Computed values

compound	space group	functional	remark	result
Cs6ZnCoO5	Cm	HSE06	-	max abs(m) in Co atomic spheres 2.40 μ_B; max abs(m) in O atomic spheres 0.16 μ_B
BaCrF7	P2_1/c, No. 14	HSE06	-	max abs(m) in Cr atomic spheres 1.30 μ_B; max abs(m) in F atomic spheres 0.49 μ_B
TiO	Pmm2	HSE06	-	max abs(m) in Ti atomic spheres 0.56 μ_B
Rb2MnBr2Cl2	Immm, No. 71	HSE06	-	max abs(m) in Mn atomic spheres 4.45 μ_B
Nd2Cu(SO4)2(TeO3)2	P-1	HSE06	4f moments left out	max abs(m) in Cu atomic spheres 0.76 μ_B
Mn3O5F	P-1, No. 2	HSE06	-	max abs(m) in Mn atomic spheres 3.36 μ_B; max abs(m) in O atomic spheres 0.11 μ_B
MgCo4O8	C2/m, No. 12	HSE06	-	max abs(m) in Co atomic spheres 1.00 μ_B
CuSe4S2Br2	P-1	HSE06	-	max abs(m) in Cu atomic spheres 0.47 μ_B
KRhHCl6	P1, No. 1	HSE06	-	max abs(m) in Rh atomic spheres 0.57 μ_B
RaCuFeF7	C2	HSE06	-	max abs(m) in Fe atomic spheres 4.06 μ_B; max abs(m) in Cu atomic spheres 0.81 μ_B; max abs(m) in F atomic spheres 0.12 μ_B
Li4CrNbW2O12	P1, No. 1	HSE06	-	max abs(m) in Cr atomic spheres 2.42 μ_B
CuCdCr4O8	I-4m2	HSE06	-	max abs(m) in Cr atomic spheres 2.45 μ_B; max abs(m) in Cu atomic spheres 0.76 μ_B
Rb2CrI2Cl2	Cmce, No. 64	HSE06	-	max abs(m) in Cr atomic spheres 3.49 μ_B
Co2P3O10	C2/c	HSE06	-	max abs(m) in Co atomic spheres 2.84 μ_B
MgMnGe2O6	P2_1/c, No. 14	HSE06	-	max abs(m) in Mn atomic spheres 4.19 μ_B
TlMnAsI6	P312, No. 149	HSE06	-	max abs(m) in Mn atomic spheres 4.61 μ_B
NdYbSe3	Cmcm	HSE06	4f moments left out	max abs(m) in Yb atomic spheres 0.95 μ_B
Ac2MgVO6	R-3	HSE06	-	max abs(m) in V atomic spheres 0.79 μ_B
Ag2PO4	Fddd, No. 70	HSE06	-	max abs(m) in Ag atomic spheres 0.26 μ_B; max abs(m) in O atomic spheres 0.10 μ_B
Nb3V(PO4)6	P1, No. 1	HSE06	-	max abs(m) in V atomic spheres 1.55 μ_B
Li2ScTiO4	Imm2, No. 44	HSE06	-	max abs(m) in Ti atomic spheres 0.67 μ_B
BaFe2(P2O7)F2	Pmmn, No. 59	HSE06	-	max abs(m) in Fe atomic spheres 3.46 μ_B
Ca2MgTcO6	P2_1/c, No. 14	HSE06	-	max abs(m) in Tc atomic spheres 0.54 μ_B
LaFe2Br8	Cm	HSE06	-	max abs(m) in Fe atomic spheres 3.89 μ_B; max abs(m) in Br atomic spheres 0.19 μ_B
Ba2CoSi2O7	P-42_1m, No. 113	HSE06	-	max abs(m) in Co atomic spheres 2.55 μ_B
CaLaV2O6	Pm, No. 6	HSE06	-	max abs(m) in V atomic spheres 1.43 μ_B
Ba3Bi2MnO9	P-3m1, No. 164	HSE06	-	max abs(m) in Mn atomic spheres 3.30 μ_B
Cs2KV2F7	I4/mmm, No. 139	HSE06	-	max abs(m) in V atomic spheres 2.26 μ_B
K3CdF6	P21/c	HSE06	-	max abs(m) in Cd atomic spheres 0.23 μ_B; max abs(m) in F atomic spheres 0.21 μ_B
AgSeO3	C2/m, No. 12	HSE06	-	max abs(m) in Ag atomic spheres 0.47 μ_B; max abs(m) in O atomic spheres 0.17 μ_B
Ba3Mn2ScO9	P63/mmc	HSE06	-	max abs(m) in Mn atomic spheres 2.53 μ_B; max abs(m) in O atomic spheres 0.18 μ_B
RbLiUCl6	P-31c, No. 163	HSE06	-	max abs(m) in U atomic spheres 1.88 μ_B